With DFT (PBEsol), we obtain for Ir4V2Ti2ScY (C222, no. 21) a cell volume V (20 atoms) of 355.9 Å³.